trigonal Ba<sub>3</sub>SrIr<sub>2</sub>O<sub>9</sub> [P-3m1]; r²SCAN; Bader volume averaged over Ba sites: 22.9 Å³; Bader volume averaged over Sr sites: 14.4 Å³; Bader volume averaged over Ir sites: 11.1 Å³; Bader volume averaged over O sites: 12.8 Å³